Crystal & Symmetry & Case & Functional & Remark & Result \\
\hline
Sc2ZrAgO & P4/mmm & - & r²SCAN & - & mean Bader basin volume (Sc) 12.0 Å³; mean Bader basin volume (Zr) 17.2 Å³; mean Bader basin volume (Ag) 32.8 Å³; mean Bader basin volume (O) 11.3 Å³ \\
non-crystalline Ge-Te-Se (34 at.% Te and 18 at.% Se, balance Ge) & - & - & r²SCAN+rVV10 & a learned potential made the glass & density 5.24 g/cm³ \\
C40 titanium disilicide & - & uniaxial strain ε = +1% along [1$\bar{1}$00] & PET-OMat-S (machine-learned potential) & - & energy relative to the unstrained cell 1.051 meV/atom; uniaxial stress, positive in tension 2.385 GPa \\
RbNbO(SO4)2 & Pnma & - & r²SCAN & has imaginary modes & electronic permittivity 2.70; refractive index 1.64; birefringence 0.154; reflectance below the gap 0.059; electronic polarisability 17.0 Å³ per formula unit; highest polar longitudinal frequency 1366 cm-1 \\